DFT results

1. calcium manganese oxide (Ca$_2$Mn$_3$O$_8$) (C2/m): r2SCAN, with HSE06's ε∞ ω$_{max}$(Γ) with LO–TO splitting 740 1/cm